compound & symmetry & method & total magnetic moment [μB per formula unit] \\
\hline
Ti4Ag2Au3C3 & P63/mmc & PBEsol & 0.00 \\
rhombohedral Zr₂NaTe₃ & No. 160 & PBEsol & 0.00 \\
CuRuI6 & C2/m & r2SCAN+U+rVV10 & 0.00 \\
tetragonal IrNi₄ & No. 87 & r2SCAN & 3.82 \\
trigonal Ru₃V₂Si & No. 164 & r2SCAN & 0.00 \\
trigonal BiMgSrH & No. 156 & r2SCAN & 0.00 \\
trigonal MgEu₂H₆ & No. 164 & r2SCAN & 14.00 \\
hexagonal Mn₃LuB₂ & No. 191 & r2SCAN & 6.7 \\
tetragonal ScGdSi & No. 139 & rMS-RPBEl & 8.00 \\
orthorhombic AlMgSi & No. 62 & PBE & 0.00 \\
rhombohedral CeNiB₂O₆ & No. 148 & r2SCAN+U & 0.00 \\
LiPbMoF6 & P-31c & r2SCAN+U & 3.00 \\